Task: estimate the r2SCAN result for Sn₅PbTe₆(010) surface (C2/m) (20.1-Å-thick slab).
Answer: surface formation energy 0.29 J/m2

Q: What does r2SCAN give for NaCl-type protactinium nitride(211) surface?
A: The surface formation energy is 2.21 J/m2.

Q: What does mBEEF give for the (11-20) surface of LaFe2Si (R3m) (3.9 Å film) (remark: doubtful: it includes the strain energy of another functional's geometry)?
A: The surface formation energy is 1.40 J/m2.

Q: What does PBEsol give for the (010) surface of ZrTi3N4 (Cmmm)?
A: The surface formation energy is 1.51 J/m2.

Task: estimate the r2SCAN+SOC result for the (001) surface of YbB12 (Fm-3m) (7.5 Å film) (remark: doubtful: it includes the strain energy of another functional's geometry).
Answer: surface formation energy 3.90 J/m2

Q: What does r2SCAN+rVV10 give for Cd₄SiAs₄(100) surface (P4̄2₁c) (remark: perhaps lowered by a distortion)?
A: The surface formation energy is 0.51 J/m2.

Q: What does r2SCAN give for the (011) surface of NbO(PO4) (P212121)?
A: The surface formation energy is 1.08 J/m2.

Task: estimate the HSE06 result for the (11-20) surface of Sc4SnBiN2 (P-6m2) (8.3 Å film) (remark: doubtful: it includes the strain energy of another functional's geometry).
Answer: surface formation energy 1.25 J/m2

Q: What does PBEsol give for the (010) surface of Ho2Pt (Pnma)?
A: The surface formation energy is 1.21 J/m2.

Q: What does r2SCAN give for AuHg₂PO₄(111) surface (Pbam)?
A: The surface formation energy is 0.56 J/m2.

Q: What does r2SCAN give for NbZrN₂(210) surface (P4/nmm)?
A: The surface formation energy is 1.78 J/m2.

Q: What does EAM (force field) give for the (010) surface of AgCu5 (Cmmm) (16.4 Å film)?
A: The surface formation energy is 1.48 J/m2.

Q: What does r2SCAN give for ZnPdAs(111) surface (F4̄3m)?
A: The surface formation energy is 0.78 J/m2.

Q: What does r2SCAN give for TiHf₂MgN₄(0001) surface (P6̄m2)?
A: The surface formation energy is 1.82 J/m2.

Task: estimate the r2SCAN result for the (01-12) surface of Pb16HgZr15O48 (R3).
Answer: surface formation energy 0.83 J/m2

Task: estimate the r2SCAN result for the (102) surface of YCu2Si2 (I4/mmm).
Answer: surface formation energy 1.59 J/m2

Task: estimate the r2SCAN result for Zr₅N₄(100) surface (Cmmm).
Answer: surface formation energy 1.56 J/m2

Task: estimate the r2SCAN result for the (001) surface of Mg2Te3O8 (C2/c).
Answer: surface formation energy 0.49 J/m2

Q: What does r2SCAN+rVV10 give for Ba₂GeSb₂(001) surface (P2₁/c)?
A: The surface formation energy is 0.57 J/m2.

Q: What does r2SCAN+rVV10 give for Sr₄SbAsO(103) surface (I4mm) (remark: may be polar)?
A: The surface formation energy is 0.94 J/m2.

Q: What does r2SCAN give for Mg₃CuO₄(100) surface (Pm3̄m)?
A: The surface formation energy is 0.99 J/m2.

Q: What does r2SCAN give for GaMg₂CuSe₄(211) surface (I4̄2m)?
A: The surface formation energy is 0.58 J/m2.

Q: What does r2SCAN+rVV10 give for the (100) surface of Bi2OSe2 (P4/nmm) (ending in Bi2OSe2 over Bi2OSe2)?
A: The surface formation energy is 0.57 J/m2.

Task: estimate the SevenNet-0 (machine-learned potential) result for the (100) surface of Zn2GaNO2 (Cmc21) (14.4 Å film).
Answer: surface formation energy 0.67 J/m2